CaPb2Cl6 (C2/m); DFT (LDA) (remark: doubtful: it includes the strain energy of another functional's geometry); ΔH_f -1.7 eV atom⁻¹
Y2O3 (yttrium oxide) (No. 61); DFT-r2SCAN; static dielectric constant ε_0 17 [experiment: Y2O3 (Ia-3): static permittivity = 15 (gate dielectric)]
Gadox (gadolinium oxysulfide); DFT-r2SCAN; conduction-band effective mass 1.10 mₑ
ilmenite-type cadmium metastannate, -2.4% [1-100] uniaxial strain; DFT-PBEsol; conduction-band effective mass 0.17 mₑ
wurtzite AlN (P63mc), Ge on Al's site next to S on N's site; DFT-HSE06; (0/+2) thermodynamic transition level above the valence band edge 3.88 eV; (0/+2) thermodynamic transition level below the conduction band edge 1.72 eV; (−1/0) thermodynamic transition level above the valence band edge 5.29 eV; (−1/0) thermodynamic transition level below the conduction band edge 0.31 eV; (−2/−1) thermodynamic transition level above the valence band edge 5.52 eV; (−2/−1) thermodynamic transition level below the conduction band edge 0.08 eV
C17H19IN2O (No. 2); r2SCAN+rVV10; ΔH_f -0.1 eV atom⁻¹
Na6CdCl8 (Fm-3m), In on Cd's site; r2SCAN with HSE06 band edges (remark: further charges may be stable); no-phonon line energy for hole trapping by the defect in charge state -1 3.78 eV; reorganization energy for hole capture by the q = -1 defect 1.38 eV; average phonon energy for hole capture in charge state -1 20 meV; lower limit on the Huang–Rhys factor for hole capture by a center of charge -1 69.1; classical barrier for nonradiative hole capture in charge state -1 1.05 eV; emission peak energy for radiative hole capture in charge state -1 2.40 eV
SnPt3Ca2 (No. 166); DFT-r2SCAN; compression modulus 121 GPa